First-principles data

With PET-OMAD-S (machine-learned potential), we obtain for defect chalcopyrite cadmium indium selenide an average volume per atom of 28 Å³/atom.